{"formula": "tetragonal TlAlSe₂", "sg": "I4/mcm, tetragonal", "xc": "r2SCAN+rVV10", "total spin moment per formula unit [μB]": 0.00}
{"formula": "tetragonal Ni₂B", "sg": "I4/mcm, tetragonal", "xc": "r2SCAN", "total spin moment per formula unit [μB]": 0.00}
{"formula": "orthorhombic CrFe₅", "sg": "Cmmm, orthorhombic", "xc": "r2SCAN", "total spin moment per formula unit [μB]": 10.33}
{"formula": "trigonal K₂TeSe₃", "sg": "P3̄, trigonal", "xc": "r2SCAN+rVV10", "total spin moment per formula unit [μB]": 0.00}
{"formula": "KOsCa2O6", "sg": "Fm-3m", "xc": "rVV10", "total spin moment per formula unit [μB]": 0.45}
{"formula": "Co2AgP2O8", "sg": "P21/c", "xc": "PBE+U", "total spin moment per formula unit [μB]": 0.00}
{"formula": "rhombohedral Cs₂Ni₃MnF₁₂", "sg": "R3̄m, rhombohedral", "xc": "PBE+U", "remark": "another spin order may be lower", "total spin moment per formula unit [μB]": 9.0}
{"formula": "orthorhombic CsRb₂(BH₄)₃", "sg": "Imm2, orthorhombic", "xc": "r2SCAN", "total spin moment per formula unit [μB]": 0.00}
{"formula": "hexagonal Al₂HfN₃", "sg": "P6₃mc, hexagonal", "xc": "r2SCAN", "total spin moment per formula unit [μB]": 0.00}
{"formula": "rhombohedral MnV₆O₇", "sg": "R3̄, rhombohedral", "xc": "r2SCAN+U", "total spin moment per formula unit [μB]": 0.00}
{"formula": "cubic EuPtGe", "sg": "P2₁3, cubic", "xc": "HISS", "total spin moment per formula unit [μB]": 7.01}
{"formula": "cubic Zr₆Ni₁₈CuAl₁₄", "sg": "Pm3̄, cubic", "xc": "r2SCAN", "total spin moment per formula unit [μB]": 0.00}
{"formula": "MnSe", "sg": "Cmc21", "xc": "PBE", "total spin moment per formula unit [μB]": 0.00}
{"formula": "tetragonal Co₂W₄O₁₁Te₂", "sg": "I4/mmm, tetragonal", "xc": "r2SCAN", "remark": "the magnetic order is undecided", "total spin moment per formula unit [μB]": 3.83}
{"formula": "orthorhombic V₂RuRh", "sg": "Amm2, orthorhombic", "xc": "r2SCAN", "total spin moment per formula unit [μB]": 0.19}
{"formula": "(H2S)2(As4S4)", "sg": "P-1", "xc": "r2SCAN+rVV10", "total spin moment per formula unit [μB]": 0.00}
{"formula": "hexagonal HfMnGe", "sg": "P6̄2m, hexagonal", "xc": "HSE06", "total spin moment per formula unit [μB]": 2.99}
{"formula": "rhombohedral Ti₆ZnC", "sg": "R3̄, rhombohedral", "xc": "r2SCAN", "total spin moment per formula unit [μB]": 1.42}
{"formula": "tetragonal TiMnPd₆", "sg": "P4/mmm, tetragonal", "xc": "BEEF-vdW", "remark": "other calculations of this phase find no net moment", "total spin moment per formula unit [μB]": 4.45}
{"formula": "triclinic HgTeO₃", "sg": "P1̄, triclinic", "xc": "r2SCAN", "total spin moment per formula unit [μB]": 0.00}
{"formula": "cubic CsPaS₃", "sg": "Pm3̄m, cubic", "xc": "r2SCAN+rVV10", "total spin moment per formula unit [μB]": 0.00}
{"formula": "rhombohedral Cu₃NiO₆", "sg": "R3̄m, rhombohedral", "xc": "r2SCAN+U", "total spin moment per formula unit [μB]": 1.0}
{"formula": "monoclinic Tl₂O₂F", "sg": "C2/m, monoclinic", "xc": "r2SCAN+rVV10", "total spin moment per formula unit [μB]": 0.00}
{"formula": "tetragonal LaYSe₄", "sg": "P4mm, tetragonal", "xc": "optB86b-vdW", "total spin moment per formula unit [μB]": 0.00}